Simulation summary

When Au6Zn5Ga (Cmmm, No. 65) is calculated with r²SCAN, the total DOS at the Fermi energy calculated with SOC is 0.24 per eV per atom. When Ta5Mo (P2/m, No. 10) is calculated with r²SCAN, the total DOS at the Fermi energy calculated with SOC is 1.03 per eV per atom. When TiW (Pbcm) is calculated with r²SCAN, the total DOS at the Fermi energy calculated with SOC is 1.21 per eV per atom and the cohesive energy including spin-orbit coupling is 6.10 eV/atom. We ran r²SCAN on V11Ir (Immm, No. 71) and found that its total DOS at the Fermi energy calculated with SOC is 1.16 per eV per atom and its cohesive energy including spin-orbit coupling is 4.99 eV/atom. When YAu2Ga2 (P4/nmm) is calculated with r²SCAN, the total DOS at the Fermi energy calculated with SOC is 0.41 per eV per atom. When Au6InSb (I4/mmm, No. 139) is calculated with r²SCAN, the total DOS at the Fermi energy calculated with SOC is 0.28 per eV per atom. When YSn2Te4 (Cmcm) is calculated with r2SCAN+rVV10, the total DOS at the Fermi energy calculated with SOC is 0.41 per eV per atom. When FePtCu2 (I4/mmm, No. 139) is calculated with r²SCAN, the total DOS at the Fermi energy calculated with SOC is 0.36 per eV per atom and the cohesive energy including spin-orbit coupling is 4.50 eV/atom. We ran r²SCAN on Mg2Pd3Au4 (C2/m, No. 12) and found that its total DOS at the Fermi energy calculated with SOC is 0.31 per eV per atom. We ran r2SCAN+rVV10 on Y6Bi3Sb2Se (C2/m, No. 12) and found that its total DOS at the Fermi energy calculated with SOC is 0.22 per eV per atom. When La2Ir2O7 (Fd-3m, No. 227) is calculated with r²SCAN, the total DOS at the Fermi energy calculated with SOC is 0.41 per eV per atom and the cohesive energy including spin-orbit coupling is 5.90 eV/atom. When Zr4Ta2Al3C3 (C2/c) is calculated with r²SCAN, the total DOS at the Fermi energy calculated with SOC is 0.30 per eV per atom and the cohesive energy including spin-orbit coupling is 6.65 eV/atom. When V6IrSb (Pm-3, No. 200) is calculated with r²SCAN, the total DOS at the Fermi energy calculated with SOC is 0.98 per eV per atom. When rutile iridium oxide is calculated with r²SCAN, the total DOS at the Fermi energy calculated with SOC is 0.46 per eV per atom and the cohesive energy including spin-orbit coupling is 5.01 eV/atom. Experiment gives it a cohesive energy of 4.6736 eV per atom (tetragonal, 0 K). When Y2Ni3PtIn2 (P3m1, No. 156) is calculated with r²SCAN, the total DOS at the Fermi energy calculated with SOC is 0.67 per eV per atom. When TiCuAuGa (F-43m, No. 216) is calculated with r²SCAN, the total DOS at the Fermi energy calculated with SOC is 0.45 per eV per atom.